Formula	Symmetry	Functional	Remark	Result
Sc₁₂Hf₆Ti₆C₁₇	P3̄m1	r²SCAN	the magnetic order is undecided	largest atom-resolved magnetic moment 0.08 μ_B; magnetization 0.04 T; absolute value of the spin polarization at EF 20 %
PdSeO₃	P2₁/m	r2SCAN with spin–orbit coupling	The undoped crystal's own electrons and holes change the coefficient by 10 μV/K or more up to 10¹⁸ per cm³ at 900 K, and the second set's often at heavier doping and lower temperature too. Those values hang on the gap, and on giving electrons and holes the same relaxation time. r2SCAN usually makes a gap too narrow. HSE06 gives these bands a gap of 2.80 eV	number density of carriers of each sign without doping at 900 K 1.6e+17 per cm³
Hf2AlN MAX phase	P63/mmc	r²SCAN	-	interband ε2 at 3 eV 18; interband ε2 at 5 eV 7.2
YPdAl4	Cmcm	r²SCAN	-	bulk modulus 98 GPa
Y₂Pd₆B	R3̄m	r²SCAN	-	single-crystal elastic constant C11 222 GPa; single-crystal elastic constant C12 115 GPa; single-crystal elastic constant C13 111 GPa; single-crystal elastic constant C33 202 GPa; single-crystal elastic constant C44 29.2 GPa; single-crystal elastic constant C14 -7.9 GPa
Ca₆MoW₃O₁₈	R3	r²SCAN	-	heat of formation -2.89 eV/atom
In₄AlAs₃Sb₂	Imm2	LDA	-	atomic volume 28.9 Å3/atom
Hf₄Ni₃As₈	P4̄m2	r²SCAN	-	Fermi-level density of states g(EF) in the presence of SOC 0.27 per eV per atom
CaMn(SeO₄)₂	I4̄m2	r2SCAN+U	-	per-axis rms displacement of Ca atoms from equilibrium at 0 K 0.047 Å; per-axis rms displacement of Mn atoms from equilibrium at 0 K 0.052 Å; per-axis rms displacement of Se atoms from equilibrium at 0 K 0.037 Å; per-axis rms displacement of O atoms from equilibrium at 0 K 0.065 Å
Sc₂V₃Si₄	P4₁2₁2	r²SCAN	-	bulk modulus −V(∂P/∂V) 145 GPa
Ba₂SrIn₂O₆	C2/m	HSE06+BSE	-	lowest direct exciton binding energy 0.608 eV; optical gap (lowest bright exciton) 2.499 eV
K₂Ba₂ZrTiTa₂O₁₂	R3̄m	HSE06	-	calculated minimum vertical gap between the valence and conduction bands 3.60 eV